Calculated properties

Formula	Space group	Theory	Result
Sc₂GeSiO₇	Cm, No. 8	r²SCAN+rVV10	unit cell volume 261.4 Å³; number of atoms in the cell 22
LaYPd₂In₄	Amm2, No. 38	MACE-MPA-0 (machine-learned potential)	unit cell volume (16 atoms) 373.5 Å³
tetragonal CsAuCl3 perovskite	I4/mmm	DFT (LDA)	unit cell volume 514.9 Å³; number of formula units Z 4
VAs₂	P6₄22, No. 181	DFT-HSE06	unit cell volume 134.7 Å³; number of atoms in the cell 9
diamond cubic Si	-	DFT-r2SCAN	unit cell volume (8 atoms) 161.8 Å³
In4N3Sb	R3m	DFT-PBEsol	unit cell volume (hexagonal axes) 457.8 Å³; number of formula units Z 3
Al₂GaP₃	R3, No. 146	GFN1-xTB (tight binding)	unit cell volume (hexagonal axes) 782.9 Å³; number of formula units Z 6; volume per atom 21.75 Å³
Sr₃Au₃Sn	C2/m, No. 12	DFT-r2SCAN	unit cell volume (Z = 4) 802.2 Å³